DFT results

orthorhombic CuInHfS4 (Imma, #74) by DFT-r2SCAN -> formation energy -1.11 eV per atom
MoRu7 (P-6m2) by MS2 -> formation energy -0.04 eV per atom
cubic MgRuIrGa (F-43m, #216) by DFT (LDA) -> formation energy -0.25 eV per atom
hexagonal Tl2Sc7N6 (P6_3/mmc, #194) by r²SCAN+rVV10 -> formation energy -1.83 eV per atom
cubic Mg4Ir7As6 (Im-3m, #229) by DFT-r2SCAN -> formation energy -0.50 eV per atom
melilite Sr2CoGe2O7 by DFT-r2SCAN -> formation energy -2.29 eV per atom
triclinic BaSr2Ge3O9 (P-1, #2) by DFT-r2SCAN -> formation energy -2.53 eV per atom
monoclinic LiAgSb2Se4 (P2/m, #10) by DFT-r2SCAN -> formation energy -0.45 eV per atom
cubic SrPt4In (F-43m, #216) by DFT-r2SCAN -> formation energy -0.69 eV per atom
rhombohedral B12Se6S12 (R-3, #148) by r²SCAN+rVV10 -> formation energy -0.15 eV per atom
monoclinic NaMnBr4 (C2/c, #15) by r²SCAN+U+rVV10 -> formation energy -1.17 eV per atom
MgTi2MnRh2Al2 (P-4m2) by DFT-r2SCAN -> formation energy -0.63 eV per atom
orthorhombic BaLaNb2O7 (Imma, #74) by DFT-r2SCAN -> formation energy -3.17 eV per atom
monoclinic AsP3Te6 (Pm, #6) by HSE06+D3(BJ) -> formation energy 0.13 eV per atom
rhombohedral Zr9Sn4C6 (R-3m, #166) by DFT-r2SCAN -> formation energy -0.87 eV per atom
α-CdSO4 by PBE0 -> formation energy -1.45 eV per atom; vs measured: formation enthalpy -933.4 kJ/mol (single crystal, 298 K)
trigonal Cs3TlMn2Cl9 (P-3m1, #164) by r²SCAN+U+rVV10 -> formation energy -1.82 eV per atom
SrCaAu2In2 (P-3m1) by OFR2 -> formation energy -0.67 eV per atom
orthorhombic YTi4N6 (Cmcm, #63) by DFT-r2SCAN -> formation energy -1.83 eV per atom
monoclinic AuSe (C2/m, #12) by PET-MAD (a learned potential that was trained on r²SCAN), at its own relaxed structure and not DFT's -> formation energy -0.11 eV per atom; vs measured: formation enthalpy -0.02 eV/atom (β, 298 K)
TiSnTaS6 (Cm) by r²SCAN+D3(BJ) -> formation energy -1.12 eV per atom
LaIr3AuB (P6/mmm) by DFT-r2SCAN -> formation energy -0.60 eV per atom
orthorhombic MgMoO4 (Cmcm, #63) by optPBE-vdW -> formation energy -2.56 eV per atom; vs measured: MgMoO4 (C2/m): formation enthalpy -329.9 kcal/mol, or -2.384 eV/atom (298 K)
cubic Rb4BaPu3O12 (Im-3m, #229) by DFT-r2SCAN -> formation energy -2.60 eV per atom
orthorhombic RbMgAuS2 (Cmme, #67) by r²SCAN+SOC -> formation energy -1.20 eV per atom
tetragonal Zr2VSi2 (P4/mbm, #127) by DFT-r2SCAN -> formation energy -0.82 eV per atom
hexagonal LuAgSi (P-62m, #189) by SCAN (remark: doubtful: it includes the strain energy of another functional's geometry) -> formation energy -0.59 eV per atom
ZnAl2B6 (P6/mmm) by AM05 -> formation energy 0.04 eV per atom
tetragonal NbAu2 (I4/mmm, #139) by OFR2 -> formation energy -0.16 eV per atom
C15H11BF2N2 (C2/c) by r²SCAN+rVV10 -> formation energy -0.27 eV per atom
rhombohedral Co3Sn4 (R-3m, #166) by SevenNet-l3i5 (machine-learned potential) -> formation energy 0.04 eV per atom
trigonal NaBiSnCl6 (P-31c, #163) by r²SCAN+rVV10 -> formation energy -1.41 eV per atom